1. BaRh2Ga2 intermetallic in Fddd, no. 70: DFT (r2SCAN) unit-cell volume 861.6 Å³, number of atoms in the cell 40
2. Ti5WPt7Ge5Sb2 in P1, no. 1: DFT (r2SCAN) unit cell volume 378.6 Å³, number of atoms in the cell 20, volume per atom 18.93 Å³
3. plutonium vanadium oxide PuV4O12 in Pbcn, no. 60: DFT (r2SCAN) unit-cell volume (68 atoms) 1160 Å³, volume per atom 17.06 Å³
4. pyrite-type PtBi2: DFT (r2SCAN) cell volume (Z = 4) 310.1 Å³, volume per atom 25.84 Å³
5. Mg2B3 in C2/m: DFT (PBEsol) (remark: doubtful: the cell's symmetry or starting geometry may have kept it from a lower structure) unit-cell volume 132.2 Å³, number of formula units Z 2, volume per atom 13.22 Å³
6. Na2InPb intermetallic in P4/mmm, no. 123: r²SCAN+rVV10 unit-cell volume 105.5 Å³, number of formula units Z 1
7. TeMo3O12 in Pm, no. 6: rev-vdW-DF2 volume of the unit cell (Z = 1) 200.6 Å³
8. Hf2VC3 in P21/m: DFT (PBEsol) volume of the unit cell (12 atoms) 133.7 Å³